Q: What does r²SCAN with HSE06 band edges give for N incorporated on the O sublattice in Bi3Ga5O12 (Ia-3d) (optimal growth conditions for forming the defect)?
A: The ΔE_f(q = 0) with the Fermi energy at the VBM is 3.38 eV and the ΔE_f(q = -1) with the Fermi energy at the VBM is 4.45 eV.

Task: estimate the r²SCAN with HSE06 band edges result for interstitial O in Sc6TeO12 (R-3) (in the growth that favours it most).
Answer: ΔE_f(q = +2) with the Fermi energy at the VBM 1.12 eV, ΔE_f(q = +1) with the Fermi energy at the VBM 1.54 eV, ΔE_f(q = 0) with the Fermi energy at the VBM 2.83 eV, ΔE_f(q = -1) with the Fermi energy at the VBM 5.80 eV and ΔE_f(q = -2) with the Fermi energy at the VBM 7.85 eV